First-principles data

compound  space group  theory  remark  elastic constant C15 [GPa]
CaZn₂(BO₃)₂  No. 147  r2SCAN+rVV10  elastically unstable  -4.9